{"compound": "Ga4Ag3Pt", "space_group": "R3", "method": "SevenNet-l3i5 (machine-learned potential)", "remark": "without LO-TO splitting", "top optical phonon [cm-1]": 219}
{"compound": "Y2ZrScP2", "space_group": "Immm", "system": "+1.6% biaxial strain in the (001) plane, other dimensions held", "method": "HSE06", "remark": "without LO-TO splitting", "top optical phonon [cm-1]": 265}
{"compound": "CdSrK2Sb2", "space_group": "Pmc21", "method": "r2SCAN+rVV10", "remark": "without LO-TO splitting", "top optical phonon [cm-1]": 159}
{"compound": "half-Heusler TiPtGe", "space_group": "F-43m", "system": "+2% uniaxial strain along [001]", "method": "WC", "remark": "without LO-TO splitting", "top optical phonon [cm-1]": 246}